Simulation summary

r2SCAN+rVV10 predicts that P213 CoSi(110) on R3c LiTaO3(11-20) (remark: this method failed a lab check: work of separation) has a work per unit area to separate the interface into two free surfaces of 1.08 J/m2. DFT-LDA predicts that Al3Si [Pm-3m] has a formation energy of 0.10 eV/atom. r²SCAN predicts that Co4NiGa5 [P4/mmm] has a Co 3d PDOS at EF (states/eV/Co atom) of 0.48, a Ni 3d PDOS at EF (states/eV/Ni atom) of 0.45, a Ga 4s PDOS at EF (states/eV/Ga atom) of 0.018 and a Ga 4p PDOS at EF (states/eV/Ga atom) of 0.13. r²SCAN gives ZrGeAs [P4/nmm] a cell volume per atom of 18.9 Å^3/atom. r2SCAN+rVV10 gives AgS₂Cl [C2/m] a shortest S–S bond length of 1.91 Å, a closest Ag–Cl contact distance of 2.47 Å and a closest Ag–S contact distance of 2.64 Å. r2SCAN+U gives Y2NiGeO6 [P21/c] a Weiss constant θ of -12 K. r2SCAN+U+rVV10 predicts that MnAg₂LaCl₈ [P1̄] has a depth of the other spin channel's band edge below the valence band maximum of 0.06 eV and a conduction band edge splitting ΔEc between spin channels of 2.50 eV. r2SCAN+rVV10 predicts that La6Bi2SbSe3 [C2/m] has a closest La–Se contact distance of 3.10 Å, a closest La–Sb contact distance of 3.21 Å and a closest La–Bi contact distance of 3.24 Å. r²SCAN predicts that Rh₂SrH₇ [Cmmm] has a formation energy of -0.36 eV/atom. r2SCAN+U predicts that Pd₃NiCaO₈ [R3̄m] has a distance to the convex hull of 1 meV per atom and a crystal density of 5.20 g/cc. r2SCAN+U predicts that NbUBaO₆ [P3̄1c] has a spontaneous magnetization of 0.076 T. GGA-PBEsol gives a neutral fluorine self-interstitial (Fᵢ) in GdSF [P4/nmm] (24-atom supercell) a cell spin magnetic moment of 55.07 μB and a largest atomic spin magnetic moment of 6.801 μB. r2SCAN+rVV10 predicts that ZrS2 [P63mc] has a hole eff. mass (ab plane) of 2.5 mₑ and a hole mass parallel to the c-axis of 0.39 mₑ. r2SCAN+rVV10 gives ZrSe₂ [R3̄m] (at T = 600 K) a lattice heat conductivity of 3.9 W/m-K, a monoisotopic lattice thermal conductivity of 3.9 W/m-K, a lattice thermal conductivity at a grain size of 100 nm of 2.6 W/m-K, a lattice thermal diffusivity of 2.5 mm²/s, an isochoric heat capacity per unit volume of 1.55 MJ/(m³ K) and a heat-capacity-weighted anharmonic phonon linewidth as a percentage of frequency of 5.4. r2SCAN+rVV10 predicts that ordered Rb₀.₈K₀.₂Br [Immm] has a closest K–Br contact distance of 3.31 Å and a closest Rb–Br contact distance of 3.39 Å. r2SCAN+rVV10 predicts that Cs₂Ge₂SiO₇ [C2] has a formation energy of -2.19 eV/atom. r2SCAN+rVV10 gives C₁₃H₁₃NO₃ [P1̄] a formation energy of -0.24 eV/atom. r2SCAN+rVV10 predicts that InSbS [C2/m] (at T = 300 K) has a lattice heat conductivity of 4.6 W/m-K, a monoisotopic lattice thermal conductivity of 4.6 W/m-K, a lattice thermal conductivity at a grain size of 100 nm of 3.0 W/m-K, a lattice thermal diffusivity of 3.5 mm²/s, an isochoric heat capacity per unit volume of 1.33 MJ/(m³ K) and a heat-capacity-weighted anharmonic phonon linewidth as a percentage of frequency of 1.3. r²SCAN predicts that YSeF [Cmcm] has a distance to the convex hull of 12 meV per atom, a cohesive energy of 5.71 eV/atom and a crystal density of 4.72 g/cc. r2SCAN + spin-orbit coupling gives conduction electrons in RbBrF₆ [R3̄m] (remark: The electrons are so heavy that they may hop rather than move in bands, which the calculation assumes) a thermoelectric power at room temperature and a carrier density of 1e+18 cm⁻³ of -780 μV/K, a thermoelectric power at room temperature and a carrier density of 1e+19 cm⁻³ of -581 μV/K, a thermoelectric power at room temperature and a carrier density of 1e+20 cm⁻³ of -383 μV/K and a thermoelectric power at room temperature and a carrier density of 1e+21 cm⁻³ of -185 μV/K. MACE-MPA-0 (machine-learned potential) gives Cu2BiScSe4 [I-42m] a formation energy of -0.56 eV/atom. r²SCAN gives Pt3Si4 [Pnma] a root mean square Fermi velocity of 5.81 10⁵ m/s, a plasma frequency along the a axis of 2.81 eV, a plasma frequency along the b axis of 4.30 eV and a ħω_p,c of 3.07 eV. r²SCAN gives SrGe₄O₉ [P321] (remark: signs depend on the cell's orientation) a Pockels tensor component r41 of 0.46 pm/V and a Pockels tensor component r11 of 0.35 pm/V. r2SCAN+U gives URa₂F₈ [C2/m] a magnetic moment on the uranium atom of 1.67 μB.